ZnGeAsP in Cc, at 600 K
functional: r2SCAN
median mean free path of heat carriers: 110 nm
κ-weighted median phonon speed: 2.8 km/s
median lifetime of the phonons responsible for heat conduction: 35 ps

LaVO4 in I41/a, at 600 K
functional: r2SCAN
median mean free path of heat carriers: 9.7 nm
κ-weighted median phonon speed: 2.8 km/s
median lifetime of the phonons responsible for heat conduction: 2.7 ps